Simulation summary

Formula & Symmetry & Theory & Result \\
\hline
defect chalcopyrite HgGa2Se4 & I-4 & PBE & cell volume (14 atoms) 380.1 Å³ \\
hexagonal Ba1 Sn3 Zn2 & P6/mmm & r2SCAN+SOC & cell volume (Z = 1) 160.0 Å³ \\
monoclinic C4 Hf2 Nb1 Ta1 & C2/m & PBE & cell volume 189.2 Å³; number of formula units Z 2 \\
orthorhombic N1 O1 Ta1 & Pca21 & r2SCAN & cell volume 124.8 Å³; number of atoms in the cell 12; volume per atom 10.40 Å³ \\
trigonal Ge3 I8 Sn1 & P3m1 & rev-vdW-DF2 & cell volume 442.4 Å³; number of formula units Z 1; volume per atom 36.86 Å³ \\
B2 AuY & Pm-3m & AM05 & cell volume 44.82 Å³; number of formula units Z 1 \\
HfNbSi4C6 & Cm & PBEsol & cell volume 281.4 Å³; number of formula units Z 2; volume per atom 11.73 Å³ \\
hexagonal Ga2 Pt3 Sr1 & P6/mmm & r2SCAN & cell volume (6 atoms) 110.1 Å³; volume per atom 18.35 Å³ \\